We ran DD-RSH-CAM on an O-site vacancy in tetragonal zircon bismuth vanadate [I41/amd] (remark: further charges may be stable) and found that its E(2+/1+) - E_VBM is 2.47 eV, its E_CBM - E(2+/1+) is 2.21 eV and its E(1+/0) - E_VBM is 4.50 eV.